When Ag2MgGeS4 in Pmn21 is calculated with DFT-HSE06, the electronic permittivity is 5.20, the refractive index is 2.28, the birefringence is 0.096, the reflectance below the gap is 0.152 and the electronic polarisability is 24.9 Å³ per formula unit.